Within DFT-r2SCAN, ScMgFe4 (F-43m, No. 216) is found to have a net magnetic moment of 1.5 μB/atom.
ZrNiAl (Pnma, No. 62) was studied in DFT-r2SCAN, where its electrons per atom (filled shells, Zr 4d) equals 3.1, its band centre from the Fermi level (filled shells, Zr 4d) equals -2.14 eV, its electrons per atom (filled shells, Ni 3d) equals 8.8, its band centre from the Fermi level (filled shells, Ni 3d) equals -2.38 eV, its electrons per atom (filled shells, Al 3p) equals 2.5 and its band centre from the Fermi level (filled shells, Al 3p) equals -2.85 eV.
C6H7IO3 (P21) was studied in r²SCAN+rVV10 shifted to the HSE06 gap, where its onset of direct absorption at 1 per μm equals 3.66 eV, its theoretical onset above band gap equals 0.08 eV, its onset of direct absorption at 10 per μm equals 3.77 eV, its direct absorption at 589 nm equals 0.00 per μm and its efficiency of an ideal solar cell 0.5 μm thick by direct absorption equals 0.7 %.
Within HSE06 with spin–orbit coupling, hole carriers in Ba2CuO2Cl (R-3m, No. 166) (remark: The holes are so heavy that they may hop rather than move in bands, which the calculation assumes) is found to have a highest power factor over relaxation time (300 K) of 16 ×10¹⁰ W/(m K² s), a highest power factor over relaxation time (600 K) of 20 ×10¹⁰ W/(m K² s) and a highest power factor over relaxation time (900 K) of 20 ×10¹⁰ W/(m K² s).
Within DFT-r2SCAN, InNbO4 (P2/c, No. 13) is found to have a percent change of axes for 1 percent of volume (a) of 0.25, a percent change of axes for 1 percent of volume (b) of 0.43 and a percent change of axes for 1 percent of volume (c) of 0.32.
a δ-TaNi3(010)/cubic ZnTe(110) stack was studied in r²SCAN+rVV10, where its shortest distance across equals 2.38 Å and its interface dipole equals 0.64 eV.
Within DFT-r2SCAN, La3Zn4In4 (Immm, No. 71) is found to have a plasma frequency of 2.67 eV, a rms Fermi velocity of 3.73 ×10⁵ m/s, a resistivity times mean free path of 28.1 ×10⁻¹⁶ Ω m², a lowest plasma frequency of 2.53 eV, a highest plasma frequency of 2.75 eV and a resistivity times mean free path along best axis of 26.5 ×10⁻¹⁶ Ω m².
Within r²SCAN+rVV10, a cubic La2Hf2O7(110)/cubic PbSe(110) stack is found to have a work of separation of 0.43 J/m², a shortest distance across of 2.33 Å and an interface dipole of -0.49 eV.
Mg4PdPt2 (R-3m, No. 166) was studied in DFT-r2SCAN, where its mean Bader basin volume (Mg) equals 6.1 Å³, its mean Bader basin volume (Pd) equals 22.6 Å³ and its mean Bader basin volume (Pt) equals 37.6 Å³.
Within DFT-PBEsol, the (100) surface plane of Li2HgSiSe4 (I-42m, No. 121) (8.6 Å thick layer) is found to have a surface ionization energy of 4.8 eV.
Within r²SCAN+U, TlSrCeCl6 (P-31c, No. 163) is found to have a distance to the next valence band of its spin of 0.00 eV and a distance to the valence top of the other spin of 1.39 eV.
Within DFT-PBEsol, CaCdZn2S4 (Amm2, No. 38) is found to have a volume of 23 Å³/atom.